Simulation summary

We ran r²SCAN on LTO La₂NiO₄ (remark: other calculations of this phase find no net moment) and found that its magnetic moment is 1.80 μB per formula unit. We ran r²SCAN on TaNbC₂ (P4/nmm) and found that its magnetic moment is 0.00 μB per formula unit. When VRh₂Sn (I4/mmm) is calculated with HSE06 (remark: other calculations of this phase find no net moment), the magnetic moment is 2.23 μB per formula unit. When Sr6CaMg (I4/mmm) is calculated with r²SCAN, the magnetic moment is 1.72 μB per formula unit.